Calculated properties

r2SCAN predicts that Cd1 Cu2 Ge1 S2 Se2 [C2] has a net magnetic moment μ of 0.00 μB/atom. r2SCAN predicts that Cu14 Mn1 Pd1 [Amm2] has a net magnetic moment μ of 0.00 μB/atom. r²SCAN+U predicts that Cu1 F6 Pd1 Sr1 [C2] has a net magnetic moment μ of 0.33 μB/atom. LDA predicts that C8H5NiS5 [P21] (at 1.5 GPa) has a net magnetic moment μ of 0.04 μB/atom.